Within r2SCAN meta-GGA, ErCoGa [Pnma] is found to have a zz component of the Co electric-field-gradient tensor in its principal axis system of 2.65 ×10²¹ V/m², a (V_xx − V_yy)/V_zz at the Co site of 0.41, a size of the Co NMR quadrupolar coupling C_Q of 26.9 MHz, a highest NQR transition frequency for Co of 5.67 MHz, a zz component of the Ga electric-field-gradient tensor in its principal axis system of 5.00 ×10²¹ V/m² and a (V_xx − V_yy)/V_zz at the Ga site of 0.13.

Within r2SCAN meta-GGA, Hf₃CrB₇ [Cmcm] is found to have a zz component of the Cr electric-field-gradient tensor in its principal axis system of 1.35 ×10²¹ V/m², a (V_xx − V_yy)/V_zz at the Cr site of 0.68, a size of the Cr NMR quadrupolar coupling C_Q of 4.91 MHz and a highest NQR transition frequency for Cr of 2.63 MHz.

Within r2SCAN meta-GGA, K2Ge4O7 [P-3m1] is found to have a zz component of the K electric-field-gradient tensor in its principal axis system of 0.87 ×10²¹ V/m², a (V_xx − V_yy)/V_zz at the K site of 0.00, a size of the K NMR quadrupolar coupling C_Q of 1.27 MHz and a highest NQR transition frequency for K of 0.636 MHz.

FrCaP [P4/nmm] was studied in r2SCAN+rVV10, where its zz component of the Fr electric-field-gradient tensor in its principal axis system equals -5.86 ×10²¹ V/m², its (V_xx − V_yy)/V_zz at the Fr site equals 0.00, its zz component of the Ca electric-field-gradient tensor in its principal axis system equals 2.63 ×10²¹ V/m², its (V_xx − V_yy)/V_zz at the Ca site equals 0.00, its size of the Ca NMR quadrupolar coupling C_Q equals 2.60 MHz and its highest NQR transition frequency for Ca equals 0.557 MHz.

MnRh₂Zn [P4/mmm] was studied in r2SCAN meta-GGA, where its zz component of the Mn electric-field-gradient tensor in its principal axis system equals 0.14 ×10²¹ V/m², its (V_xx − V_yy)/V_zz at the Mn site equals 0.19, its size of the Mn NMR quadrupolar coupling C_Q equals 1.14 MHz, its highest NQR transition frequency for Mn equals 0.338 MHz, its zz component of the Rh electric-field-gradient tensor in its principal axis system equals -3.77 ×10²¹ V/m² and its (V_xx − V_yy)/V_zz at the Rh site equals 0.93.

Within r2SCAN+rVV10, CsLiTeI6 [P312] is found to have a zz component of the Cs electric-field-gradient tensor in its principal axis system of -4.89 ×10²¹ V/m², a (V_xx − V_yy)/V_zz at the Cs site of 0.00, a size of the Cs NMR quadrupolar coupling C_Q of 0.405 MHz, a highest NQR transition frequency for Cs of 0.087 MHz, a zz component of the Li electric-field-gradient tensor in its principal axis system of 0.00 ×10²¹ V/m² and a zz component of the Te electric-field-gradient tensor in its principal axis system of -0.118 ×10²¹ V/m².

Nb3InB2 [P63/mmc] was studied in r2SCAN meta-GGA, where its zz component of the In electric-field-gradient tensor in its principal axis system equals -20.4 ×10²¹ V/m², its (V_xx − V_yy)/V_zz at the In site equals 0.00, its size of the In NMR quadrupolar coupling C_Q equals 381 MHz, its highest NQR transition frequency for In equals 63.5 MHz, its zz component of the B electric-field-gradient tensor in its principal axis system equals 0.22 ×10²¹ V/m² and its (V_xx − V_yy)/V_zz at the B site equals 0.00.

Within r2SCAN meta-GGA, LaCu₂In₂ [I4/mmm] is found to have a zz component of the La electric-field-gradient tensor in its principal axis system of 7.69 ×10²¹ V/m², a (V_xx − V_yy)/V_zz at the La site of 0.00, a size of the La NMR quadrupolar coupling C_Q of 38.3 MHz, a highest NQR transition frequency for La of 8.21 MHz, a zz component of the Cu electric-field-gradient tensor in its principal axis system of -2.05 ×10²¹ V/m² and a (V_xx − V_yy)/V_zz at the Cu site of 0.00.